formula & symmetry & theory & remark & formation energy [eV per atom] \\
\hline
SiTi₃ & P4₂/n, #86 & PBEsol & - & -0.53 \\
Co₃Ge₂Ti₂ & R3m, #160 & r2SCAN & - & -0.52 \\
CrF₆Sr & R3̄m, #166 & BLYP & doubtful: it includes the strain energy of another functional's geometry & -3.21 \\
Br₈FeK₃Rb₃ & C2/m, #12 & r2SCAN+U+rVV10 & - & -1.73 \\
Au₂Sb₂Sn & R3̄m, #166 & rSCAN & doubtful: it includes the strain energy of another functional's geometry & -0.03 \\
ThCr2Si2-type Ir₂Si₂Y & - & r2SCAN & - & -1.18 \\
ordered Ta₀.₂₅Nb₀.₇₅W₂ & Cm, #8 & PET-OMAD-S (machine-learned potential) & - & -0.05 \\
Ba₂GaNbO₆ & Fm3̄m, #225 & SevenNet-0 (machine-learned potential) & - & -2.64 \\
CoLaS₃ & Pnma, #62 & r2SCAN & - & -1.45 \\
C₄HfSi₃ & Amm2, #38 & PBEsol & - & -0.04 \\
ClF₃Ti & Pm3̄m, #221 & LDA & - & -2.63 \\
Ba3SrSi2 & Pmc21 & r2SCAN & - & -0.43 \\